Calculated properties

Cu9La3Pd2 (Immm), (123)-oriented surface by DFT (r2SCAN) (remark: on (123), with the saddle 0.57 eV below the gas) → energy barrier for dissociating gaseous H2S on the surface (r²SCAN) 0.00 eV